First-principles data

With r²SCAN, we obtain for ZrScN2 [R-3m] a unit cell volume (hexagonal axes, Z = 3) of 140.4 Å³.
Calculations on AlInN2 [P3m1] with r²SCAN yield a unit cell volume of 51.74 Å³ and a number of formula units Z of 1.
Calculations on Sb2GaP3 [R3] with PET-OMat-S (machine-learned potential) yield a unit cell volume (hexagonal axes, Z = 6) of 931.7 Å³.
With rVV10, we obtain for Mo4VSTe9 [Cm] a unit cell volume (Z = 2) of 777.8 Å³.
With WC, we obtain for CaAgGaAl2 [I4mm] a unit cell volume (10 atoms) of 198.1 Å³.
With GGA-PBEsol, we obtain for Al3ScO6 [Cm] a unit cell volume of 192.5 Å³ and a number of atoms in the cell of 20.
Calculations on Al3GaIn2Sb5As [Cm] with PET-OMat-S (machine-learned potential) yield a unit cell volume of 743.8 Å³ and a number of atoms in the cell of 24.
With OFR2, we obtain for AuP [Imma] a unit cell volume of 168.3 Å³, a number of formula units Z of 4 and a volume per atom of 21.03 Å³.
With MACE-MPA-0 (machine-learned potential), we obtain for BaMg3La2 [P4/mmm] a unit cell volume (Z = 1) of 203.9 Å³.
Calculations on GaMg2 [P-62m] with GGA-PBEsol yield a unit cell volume (9 atoms) of 177.0 Å³.
Calculations on KCrO5S [C2/c] with r²SCAN+U yield a unit cell volume (32 atoms) of 425.6 Å³ and a volume per atom of 13.30 Å³.
Calculations on Zn2Pb3S4Se [R3m] with GGA-PBEsol yield a unit cell volume (hexagonal axes, 30 atoms) of 662.0 Å³.